Computed values

r2SCAN run on La6SbO12 [No. 148] finished: partial DOS of La 5d states at EF per eV and La atom = 0.038, partial DOS of La 4f states at EF per eV and La atom = 0.085, partial DOS of Sb 5s states at EF per eV and Sb atom = 0.00, partial DOS of Sb 5p states at EF per eV and Sb atom = 0.002, partial DOS of O 2p states at EF per eV and O atom = 0.81
r2SCAN run on ZrTa4Nb [No. 164] finished: partial DOS of Zr 4d states at EF per eV and Zr atom = 1.22, partial DOS of Ta 5d states at EF per eV and Ta atom = 1.17, partial DOS of Nb 4d states at EF per eV and Nb atom = 1.20
r2SCAN run on Pd9PtIn2 [No. 123] finished: partial DOS of Pd 4d states at EF per eV and Pd atom = 1.03, partial DOS of Pt 5d states at EF per eV and Pt atom = 1.64, partial DOS of In 5s states at EF per eV and In atom = 0.094, partial DOS of In 5p states at EF per eV and In atom = 0.12
r2SCAN run on Ca8Au2N3 [No. 12] finished: partial DOS of Ca 3d states at EF per eV and Ca atom = 0.21, partial DOS of Au 5d states at EF per eV and Au atom = 0.018, partial DOS of N 2p states at EF per eV and N atom = 0.081
r2SCAN run on Zr2Ni3Ge [No. 194] finished: partial DOS of Zr 4d states at EF per eV and Zr atom = 1.04, partial DOS of Ni 3d states at EF per eV and Ni atom = 0.58, partial DOS of Ge 4s states at EF per eV and Ge atom = 0.040, partial DOS of Ge 4p states at EF per eV and Ge atom = 0.16
r2SCAN run on Ba2CuN2 [I4/mmm] finished: partial DOS of Ba 5d states at EF per eV and Ba atom = 0.13, partial DOS of Cu 3d states at EF per eV and Cu atom = 0.34, partial DOS of N 2p states at EF per eV and N atom = 0.42
r2SCAN run on LaMgZn17 [R3m] finished: partial DOS of La 5d states at EF per eV and La atom = 0.60, partial DOS of La 4f states at EF per eV and La atom = 0.088, partial DOS of Zn 3d states at EF per eV and Zn atom = 0.005
r2SCAN run on SnSbF6 [Fm-3m] finished: partial DOS of Sn 5s states at EF per eV and Sn atom = 0.91, partial DOS of Sn 5p states at EF per eV and Sn atom = 0.017, partial DOS of Sb 5s states at EF per eV and Sb atom = 0.061, partial DOS of Sb 5p states at EF per eV and Sb atom = 0.24, partial DOS of F 2p states at EF per eV and F atom = 0.082
r2SCAN run on Fe2CoGaN [No. 123] finished: partial DOS of Fe 3d states at EF per eV and Fe atom = 0.71, partial DOS of Co 3d states at EF per eV and Co atom = 0.99, partial DOS of Ga 4s states at EF per eV and Ga atom = 0.081, partial DOS of Ga 4p states at EF per eV and Ga atom = 0.090, partial DOS of N 2p states at EF per eV and N atom = 0.10
r2SCAN run on SrLa2In2 [No. 127] finished: partial DOS of Sr 4d states at EF per eV and Sr atom = 0.32, partial DOS of La 5d states at EF per eV and La atom = 0.86, partial DOS of La 4f states at EF per eV and La atom = 0.064, partial DOS of In 5s states at EF per eV and In atom = 0.008, partial DOS of In 5p states at EF per eV and In atom = 0.52
r2SCAN+rVV10 run on 4Ha-TaSe2 finished: partial DOS of Ta 5d states at EF per eV and Ta atom = 0.99, partial DOS of Se 4p states at EF per eV and Se atom = 0.14
r2SCAN run on La2CuZn4Ga3 [No. 115] finished: partial DOS of La 5d states at EF per eV and La atom = 0.81, partial DOS of La 4f states at EF per eV and La atom = 0.081, partial DOS of Cu 3d states at EF per eV and Cu atom = 0.10, partial DOS of Zn 3d states at EF per eV and Zn atom = 0.013, partial DOS of Ga 4s states at EF per eV and Ga atom = 0.024, partial DOS of Ga 4p states at EF per eV and Ga atom = 0.35
r2SCAN run on Zr2RuRh [No. 123] finished: partial DOS of Zr 4d states at EF per eV and Zr atom = 0.66, partial DOS of Ru 4d states at EF per eV and Ru atom = 0.53, partial DOS of Rh 4d states at EF per eV and Rh atom = 0.89
r2SCAN+U run on FeGa2TeO8 [No. 65] finished: partial DOS of Fe 3d states at EF per eV and Fe atom = 0.25, partial DOS of Ga 4s states at EF per eV and Ga atom = 0.002, partial DOS of Ga 4p states at EF per eV and Ga atom = 0.008, partial DOS of Te 5s states at EF per eV and Te atom = 0.001, partial DOS of Te 5p states at EF per eV and Te atom = 0.005, partial DOS of O 2p states at EF per eV and O atom = 0.24
r2SCAN run on BaNi4Sb2 [No. 166] finished: partial DOS of Ba 5d states at EF per eV and Ba atom = 0.24, partial DOS of Ni 3d states at EF per eV and Ni atom = 0.63, partial DOS of Sb 5s states at EF per eV and Sb atom = 0.019, partial DOS of Sb 5p states at EF per eV and Sb atom = 0.26
r2SCAN run on HfTaGa [No. 46] finished: partial DOS of Hf 5d states at EF per eV and Hf atom = 0.45, partial DOS of Ta 5d states at EF per eV and Ta atom = 0.43, partial DOS of Ga 4s states at EF per eV and Ga atom = 0.007, partial DOS of Ga 4p states at EF per eV and Ga atom = 0.094
r2SCAN run on Pd4Sb [No. 87] finished: partial DOS of Pd 4d states at EF per eV and Pd atom = 0.36, partial DOS of Sb 5s states at EF per eV and Sb atom = 0.14, partial DOS of Sb 5p states at EF per eV and Sb atom = 0.40
r2SCAN+rVV10 run on Nd3TiSb5 [No. 193] finished: partial DOS of Nd 5d states at EF per eV and Nd atom = 0.26, partial DOS of Ti 3d states at EF per eV and Ti atom = 0.62, partial DOS of Sb 5s states at EF per eV and Sb atom = 0.011, partial DOS of Sb 5p states at EF per eV and Sb atom = 0.31
r2SCAN run on Mg8IrGe2 [No. 12] finished: partial DOS of Ir 5d states at EF per eV and Ir atom = 0.21, partial DOS of Ge 4s states at EF per eV and Ge atom = 0.017, partial DOS of Ge 4p states at EF per eV and Ge atom = 0.35
r2SCAN run on La3Ni2Si3 [Cmcm] finished: partial DOS of La 5d states at EF per eV and La atom = 0.46, partial DOS of La 4f states at EF per eV and La atom = 0.065, partial DOS of Ni 3d states at EF per eV and Ni atom = 0.51, partial DOS of Si 3p states at EF per eV and Si atom = 0.43
r2SCAN run on YTi2Ga2 [I4/mmm] finished: partial DOS of Y 4d states at EF per eV and Y atom = 0.70, partial DOS of Ti 3d states at EF per eV and Ti atom = 1.12, partial DOS of Ga 4s states at EF per eV and Ga atom = 0.016, partial DOS of Ga 4p states at EF per eV and Ga atom = 0.29
r2SCAN run on Ca8CuGa2 [C2/m] finished: partial DOS of Ca 3d states at EF per eV and Ca atom = 0.48, partial DOS of Cu 3d states at EF per eV and Cu atom = 0.039, partial DOS of Ga 4s states at EF per eV and Ga atom = 0.010, partial DOS of Ga 4p states at EF per eV and Ga atom = 0.65
r2SCAN run on YIr2Ga2 [No. 129] finished: partial DOS of Y 4d states at EF per eV and Y atom = 0.47, partial DOS of Ir 5d states at EF per eV and Ir atom = 0.35, partial DOS of Ga 4s states at EF per eV and Ga atom = 0.048, partial DOS of Ga 4p states at EF per eV and Ga atom = 0.30
r2SCAN run on Rb2AgPdF6 [Fm-3m] finished: partial DOS of Ag 4d states at EF per eV and Ag atom = 0.25, partial DOS of Pd 4d states at EF per eV and Pd atom = 0.54, partial DOS of F 2p states at EF per eV and F atom = 0.089
r2SCAN run on Ba3BiZr2O9 [No. 164] finished: partial DOS of Ba 5d states at EF per eV and Ba atom = 0.00, partial DOS of Bi 6s states at EF per eV and Bi atom = 0.10, partial DOS of Bi 6p states at EF per eV and Bi atom = 0.00, partial DOS of Zr 4d states at EF per eV and Zr atom = 0.012, partial DOS of O 2p states at EF per eV and O atom = 0.026
r2SCAN run on Zr2AlSn [No. 11] finished: partial DOS of Zr 4d states at EF per eV and Zr atom = 0.79, partial DOS of Al 3p states at EF per eV and Al atom = 0.095, partial DOS of Sn 5s states at EF per eV and Sn atom = 0.004, partial DOS of Sn 5p states at EF per eV and Sn atom = 0.075
r2SCAN run on TaFe4Ni [F-43m] finished: partial DOS of Ta 5d states at EF per eV and Ta atom = 0.50, partial DOS of Fe 3d states at EF per eV and Fe atom = 0.40, partial DOS of Ni 3d states at EF per eV and Ni atom = 0.27
r2SCAN run on LaMgSn [No. 62] finished: partial DOS of La 5d states at EF per eV and La atom = 0.88, partial DOS of La 4f states at EF per eV and La atom = 0.055, partial DOS of Sn 5s states at EF per eV and Sn atom = 0.012, partial DOS of Sn 5p states at EF per eV and Sn atom = 0.14
r2SCAN run on ZrFe2Zn20 [No. 227] finished: partial DOS of Zr 4d states at EF per eV and Zr atom = 0.67, partial DOS of Fe 3d states at EF per eV and Fe atom = 0.96, partial DOS of Zn 3d states at EF per eV and Zn atom = 0.007
r2SCAN run on MnAu6Ga2 [No. 15] finished: partial DOS of Mn 3d states at EF per eV and Mn atom = 0.27, partial DOS of Au 5d states at EF per eV and Au atom = 0.082, partial DOS of Ga 4s states at EF per eV and Ga atom = 0.13, partial DOS of Ga 4p states at EF per eV and Ga atom = 0.36
r2SCAN run on BaCa2 [No. 227] finished: partial DOS of Ba 5d states at EF per eV and Ba atom = 0.98, partial DOS of Ca 3d states at EF per eV and Ca atom = 0.55
r2SCAN+rVV10 run on Au3Ge2Bi2 [No. 12] finished: partial DOS of Au 5d states at EF per eV and Au atom = 0.10, partial DOS of Ge 4s states at EF per eV and Ge atom = 0.081, partial DOS of Ge 4p states at EF per eV and Ge atom = 0.37, partial DOS of Bi 6s states at EF per eV and Bi atom = 0.017, partial DOS of Bi 6p states at EF per eV and Bi atom = 0.54